First-principles data

formula & space group & system & functional & remark & result \\
\hline
CuSc6S4 & Cmcm & - & HSE06 & - & calculated band gap 0.00 eV \\
intermetallic Sc₈RuCu₂ & P-1 & neutral Sc vacancy (V_Sc) (next to 1 Cu and 1 Ru), 33-atom supercell, referenced to the pure elements & PBEsol & doubtful: a label or description may not fit the structure that was computed & formation energy 1.91 eV \\
CaZnSn & P63mc & - & r²SCAN & - & lowest optical phonon at the zone centre (negative if imaginary) 90.08 cm⁻¹ \\
Ba₂PtO₈H₈ & Pbca & - & r²SCAN & - & energy above hull 0.0 meV/atom; cohesive energy 4.20 eV/atom; density 5.18 g/cm³; formation energy with spin-orbit coupling -1.513 eV/atom \\
intermetallic Ca₅Mg₄Ag & P4/mmm & - & r²SCAN & - & field gradient Vzz (Ag) -1.77 ×10²¹ V/m²; field gradient's asymmetry (Ag) 0.00 \\
BeZn4S5 & I-4m2 & +2.4% biaxial strain in the (001) plane, other dimensions held & HSE06 & - & lowest optical phonon at the zone centre (negative if imaginary) 72.66 cm⁻¹ \\
HfVO4 & C2/m & - & r²SCAN+U with independent particles and r²SCAN+U's gap & - & spread of the onset of absorption between polarisations 0.37 eV; electronic permittivity by independent particles 4.91; absorption coefficient at 589 nm 2.95 per μm; limiting solar efficiency of a film 30 nm thick 3.31 % \\
C₈H₁₆N₆NiO₄ & P2₁/c & - & r²SCAN+rVV10 & - & volume 8.5 Å³/atom \\
CeAg8Se6 & R-3 & - & r²SCAN & - & formation energy -0.48 eV/atom \\
FeAlO3 & Pna21 & - & r²SCAN+U & - & calculated band gap 2.60 eV \\
platinum tantalum fluoride (PtTaF₆) & C2/m & (100)-plane biaxial strain: -3.6%, cell clamped out of plane & r²SCAN+rVV10 & - & mean distance to the nearest neighbour 1.937 Å; shortest distance from Pt to its first shell of neighbours 2.122 Å; longest distance from Pt to its first shell of neighbours 2.122 Å \\
SrTiO3/KNbO3 on KNbO3(001) & - & - & a dielectric-dependent hybrid + spin-orbit coupling & - & hole barrier from the first layer into the second 0.169 eV; calculated first layer's gap 3.355 eV; calculated second layer's gap 2.889 eV \\
Pb₂UTeO₈ & P2₁/c & (001) surface plane, film 7.9 angstroms in thickness & HSE06 & - & calculated band gap 3.64 eV \\
ordered Cs₀.₅Na₀.₅NH₂ & P3₂21 & - & r²SCAN shifted to the HSE06 gap & - & onset of direct absorption at 1 per μm 3.52 eV; calculated onset above band gap 0.21 eV; onset of direct absorption at 10 per μm 5.13 eV; direct absorption at 589 nm 0.00 per μm; efficiency of an ideal solar cell 0.5 μm thick by direct absorption 1.1 % \\
ilmenite-type VCuO₃ & R-3 & O vacancy (Vac_O) & r²SCAN with HSE06 band edges & further charges may be stable & unpaired electrons (charge +2) 0.00; unpaired electrons (charge +1) 1 \\
zinc tin oxide (ZnSnO₂) & Pca2₁ & gap: G0W0 & G₀W₀@r²SCAN & - & calculated least direct gap by G0W0, before the exciton 3.88 eV \\
scandium titanium aluminum carbide (ScTi₂AlC) & P4/mmm & - & r²SCAN & - & elastic constant (C11) 317 GPa; elastic constant (C12) 73.4 GPa; elastic constant (C13) 44.4 GPa; elastic constant (C33) 302 GPa; elastic constant (C44) 91.5 GPa; elastic constant (C66) 107 GPa \\
zinc gallate (100) on top of strontium hafnate (010) & - & - & r²SCAN+rVV10 & - & work of separation 2.07 J/m²; shortest distance across 1.90 Å; interface dipole 1.04 eV \\
cerium aluminum vanadium oxide (Ce₂AlVO₆) & P2₁/c & - & r²SCAN+U & - & magnetic moment 0.40 μB/atom \\
BiSbS₂Br₂ & P-1 & - & rVV10 & - & electron effective mass 0.26 m_e \\
KBSe₃ & Cc & - & r²SCAN+rVV10 & - & field gradient Vzz (K) -0.61 ×10²¹ V/m²; field gradient's asymmetry (K) 0.87; quadrupole coupling size (K) 0.887 MHz; highest NQR line (K) 0.496 MHz; field gradient Vzz (B) -0.31 ×10²¹ V/m²; field gradient's asymmetry (B) 0.51 \\
ordered Ba₀.₅Sr₀.₅Al₂ & F-43m & - & r²SCAN & - & permittivity at 633 nm (ε1) -10; permittivity at 633 nm (ε2) 19 \\
Sc6Al2N & Fm-3m & - & Meep, on r²SCAN & - & wire-grid extinction ratio at 365 nm 16.3 dB; wire-grid transmittance at 365 nm 62 % \\
CoS₂O₈ & P1 & - & r²SCAN+U & - & effective density of valence states at 300 K 7.1e+20 per cm³; distance to the next valence band of its spin 0.06 eV; distance to the valence top of the other spin 0.11 eV \\
SrB2O4 & Pbcn & F on O's site, site 8d at 0.09 0.24 0.59 & r²SCAN with HSE06 band edges & - & transition level above valence band (+1/-1) 4.83 eV; transition level below conduction band (+1/-1) 2.00 eV \\
rubidium praseodymium zirconium sulfide (Rb₃Pr₃ZrS₈) & R-3m & - & r²SCAN+rVV10 shifted to the HSE06 gap & - & refractive index at long wavelengths 2.21; electronic permittivity 4.87; refractive index at 589 nm 2.35; birefringence at long wavelengths 0.162; birefringence at 589 nm 0.217; onset of direct absorption at 1 per μm 3.14 eV \\
AlTlGeS₃ & P2₁/m & S vacancy (V_S), Wyckoff position 2e at (0.64, 0.25, 0.4) & r²SCAN with HSE06 band edges & further charges may be stable & transition level above valence band (+1/0) 0.40 eV; transition level below conduction band (+1/0) 0.71 eV \\
silver vanadium oxide (AgV₂O₆) & C2/c & - & r²SCAN & - & calculated least direct gap 0.57 eV \\
rubidium neptunium tantalum sulfide (Rb₂NpTaS₆) & R-3m & - & r²SCAN+rVV10 & - & formation energy -1.38 eV/atom \\
Na₃TeF & Pm-3m & H at an interstitial site (Hᵢ) & the study of a defect in DD-RSH-CAM (with r²SCAN's lattice and size correction) & - & defect's acceptor level by DD-RSH-CAM, above the valence-band top 2.73 eV; defect's deepest level by DD-RSH-CAM, from the nearer band edge 1.58 eV; interstitial hydrogen's donor level below the conduction-band bottom, by DD-RSH-CAM 1.58 eV; formation energy of interstitial H⁺ at the valence-band top, from H2 gas, by DD-RSH-CAM 0.10 eV \\
Sc₃As₂S & P-3m1 & - & r²SCAN & - & shear modulus 65.1 GPa; Young's modulus 159 GPa; Poisson ratio 0.22; density 4.47 g/cm³; hydrostatic bulk modulus 93.6 GPa; universal anisotropy index 0.33 \\
intermetallic Ba₄SrInGa₅ & P-6m2 & - & r²SCAN & - & formation energy -0.52 eV/atom \\